With r2SCAN+rVV10, we obtain for orthorhombic Rb<sub>4</sub>AuOI in Cmcm, no. 63 a conventional cell volume of 1047 Å³ and a number of formula units Z of 4.
With vdW-DF2, we obtain for monoclinic LiAgH<sub>2</sub>F<sub>4</sub> in P2/m, no. 10 a conventional cell volume (8 atoms) of 92.36 Å³.
Calculations on orthorhombic TiTaSiGe in Pmmm, no. 47 with PET-OMat-S (machine-learned potential) yield a conventional cell volume of 128.8 Å³ and a number of atoms in the cell of 8.
With r2SCAN+U, we obtain for monoclinic Cu<sub>5</sub>Mn<sub>2</sub>O<sub>2</sub>(PO<sub>4</sub>)<sub>4</sub> in C2, no. 5 a conventional cell volume (Z = 2) of 653.7 Å³.
Calculations on Eu2RhSi3 in C2221 with r2SCAN meta-GGA yield a conventional cell volume of 499.0 Å³ and a number of atoms in the cell of 24.
Calculations on trigonal Ta<sub>2</sub>Nb<sub>2</sub>CN in P3m1, no. 156 with GGA-PBEsol yield a conventional cell volume of 81.10 Å³ and a number of formula units Z of 1.
Calculations on Li4Rb3KTe4 in I4mm with DFT-LDA yield a conventional cell volume of 700.6 Å³, a number of atoms in the cell of 24 and a volume per atom of 29.19 Å³.
With r2SCAN meta-GGA, we obtain for MnCo in P4/nmm a conventional cell volume (Z = 2) of 49.20 Å³.